CaScPt2Ga [I-4m2] was studied in r²SCAN, where its worst-axis ρ<sub>0λ</sub> equals 17.5 ×10⁻¹⁶ Ω m².

LiCaPb intermetallic [P-6m2] was studied in r²SCAN, where its worst-axis ρ<sub>0λ</sub> equals 38.6 ×10⁻¹⁶ Ω m².

MnAl<sub>5</sub> intermetallic [P-62m] was studied in r²SCAN, where its worst-axis ρ<sub>0λ</sub> equals 17.1 ×10⁻¹⁶ Ω m².

Within r²SCAN, Ca2TiNi3As4 [P-4m2] is found to have a worst-axis ρ<sub>0λ</sub> of 150 ×10⁻¹⁶ Ω m² and a transport spin polarisation of 7 %.

Within r²SCAN, Ta<sub>4</sub>CoZn intermetallic [P4/mcc] is found to have a worst-axis ρ<sub>0λ</sub> of 16.1 ×10⁻¹⁶ Ω m².

Pd<sub>5</sub>Sn intermetallic [C2/m] was studied in r²SCAN, where its worst-axis ρ<sub>0λ</sub> equals 13.6 ×10⁻¹⁶ Ω m².

Within r²SCAN, Ag<sub>5</sub>F<sub>2</sub> (silver fluoride) [C2/m] is found to have a worst-axis ρ<sub>0λ</sub> of 63.4 ×10⁻¹⁶ Ω m².

Within r²SCAN, Y<sub>4</sub>RuSe<sub>3</sub> (yttrium ruthenium selenide) [Cmmm] is found to have a worst-axis ρ<sub>0λ</sub> of 45.7 ×10⁻¹⁶ Ω m².

Within r²SCAN, MgRh3Al2 [P-3m1] is found to have a worst-axis ρ<sub>0λ</sub> of 19.5 ×10⁻¹⁶ Ω m².

Within r²SCAN, ScNi<sub>4</sub>Zn<sub>8</sub> intermetallic [I4/mmm] is found to have a worst-axis ρ<sub>0λ</sub> of 14.9 ×10⁻¹⁶ Ω m².

Within r²SCAN, Ti5Rh3 [P4/mmm] is found to have a worst-axis ρ<sub>0λ</sub> of 45.8 ×10⁻¹⁶ Ω m².

Fe<sub>4</sub>Au intermetallic [I4/m] was studied in r²SCAN, where its worst-axis ρ<sub>0λ</sub> equals 9.93 ×10⁻¹⁶ Ω m² and its transport spin polarisation equals 69 %.